First-principles data

| crystal | symmetry | method | remark | result |
|---|---|---|---|---|
| Mg4ZrTiO8 | P-1 | DFT-r2SCAN | - | conventional cell volume (14 atoms) 171.2 Å³; volume per atom 12.23 Å³ |
| Pb3MgS3Se | R3m | optB88-vdW | - | unit cell volume (hexagonal axes) 603.7 Å³; number of formula units Z 3 |
| BaSr2FeO5 | Immm | DFT-r2SCAN | - | conventional cell volume (18 atoms) 266.6 Å³ |
| Ni5Zr3Te6 | P31m | r2SCAN+rVV10 | - | cell volume 299.6 Å³; number of formula units Z 1 |
| Co3Ni2 | P4/mmm | DFT-PBEsol | - | unit-cell volume (Z = 2) 104.1 Å³ |
| In3GaAlSb5 | R3m | PET-OMAD-S (machine-learned potential) | - | cell volume V (hexagonal axes) 967.1 Å³; number of formula units Z 3 |
| CrFeB8 | P2/m | PET-OMAD-S (machine-learned potential) | - | cell volume (10 atoms) 71.11 Å³; volume per atom 7.111 Å³ |
| Sc5Sb3 | P63/mcm | DFT-r2SCAN | - | volume of the unit cell (Z = 2) 366.1 Å³ |
| Y3RuTe2 | C2/m | DFT-r2SCAN | - | unit cell volume 666.0 Å³; number of formula units Z 4; volume per atom 27.75 Å³ |
| Cu2HgRuSe4 | Pca2_1 | r2SCAN+rVV10 | - | unit-cell volume 1222 Å³; number of atoms in the cell 64 |
| NbMo4Pt2Rh | P-4m2 | MACE-MPA-0 (machine-learned potential) | - | unit cell volume 128.2 Å³; number of atoms in the cell 8; volume per atom 16.03 Å³ |
| Ir2CuO6 | P42/mnm | SevenNet-l3i5 (machine-learned potential) | - | unit cell volume (18 atoms) 194.6 Å³; volume per atom 10.81 Å³ |
| CaAg2In | Fm-3m | DFT-PBEsol | - | cell volume (16 atoms) 332.5 Å³ |
| Hf2Zr2S7Se | P3m1 | rev-vdW-DF2 | - | unit cell volume 270.1 Å³; number of formula units Z 1 |
| AlGaN2 | Pmc2_1 | vdW-DF3-opt2 | - | cell volume V 88.54 Å³; number of formula units Z 2 |
| Nb6NiAu | Pm-3 | r2SCAN+rVV10 | - | cell volume 135.3 Å³; number of formula units Z 1; volume per atom 16.91 Å³ |
| FeMoAl | P-3m1 | DFT-r2SCAN | not the ground state | unit cell volume 82.88 Å³; number of formula units Z 2; volume per atom 13.81 Å³ |
| Ba2NbN3 | C2/c | DFT-r2SCAN | - | conventional cell volume (Z = 8) 968.2 Å³ |
| rock-salt BaSe | Fm-3m | r2SCAN+rVV10 | - | conventional cell volume 288.6 Å³; number of formula units Z 4 |
| Na2CuCl2F2 | I4/mmm | r2SCAN+rVV10 | - | unit cell volume (Z = 2) 225.4 Å³ |
| Ca4H2F2Br3Cl | Fmm2 | rVV10 | - | volume of the conventional unit cell (Z = 4) 928.6 Å³ |
| Sc2TiSiO7 | Cm | DFT-PBEsol | - | unit cell volume (22 atoms) 269.1 Å³ |
| HfZnBi | I4/mmm | PET-OMAD-S (machine-learned potential) | - | unit-cell volume (12 atoms) 261.4 Å³ |
| La2Ni6Be11 | R-3m | DFT-r2SCAN | - | unit cell volume (hexagonal axes, 57 atoms) 637.8 Å³ |
| Rb2AuGaCl6 | Fm-3m | DFT-PBEsol | - | cell volume V 1015 Å³; number of formula units Z 4 |
| CaNbO3 | Pnma | r2SCAN+rVV10 | - | volume of the conventional unit cell 242.6 Å³; number of atoms in the cell 20 |
| TaTiCo4Mo2 | P-4m2 | DFT-PBEsol | - | cell volume V 102.0 Å³; number of formula units Z 1; volume per atom 12.76 Å³ |
| Hf3NbCN3 | I4mm | PET-OMat-S (machine-learned potential) | - | unit cell volume 187.7 Å³; number of atoms in the cell 16 |
| Li5Ag4CuSc6In4O20 | C2/m | DFT-r2SCAN | - | cell volume (80 atoms) 972.0 Å³ |
| InAl | R-3m | DFT-PBEsol | - | volume of the unit cell (hexagonal axes) 127.2 Å³; number of formula units Z 3 |
| Ti4Fe8Sn3C | Pm-3m | DFT-r2SCAN | - | cell volume V (16 atoms) 200.5 Å³ |
| macedonite (lead titanium oxide) | - | PBE+U | - | unit cell volume (Z = 1) 69.47 Å³; volume per atom 13.89 Å³ |